First-principles data

NiInAlO4 (space group #74)
functional: r2SCAN+U
density: 5.81 g/cm³

bcc calcium metal
functional: r²SCAN
density: 1.54 g/cm³
energy above competing phases: 16 meV/atom
states at Fermi level: 1.51 per eV per atom
observed: density = 1.483 g/cm³ (bcc, 773 K, X-ray)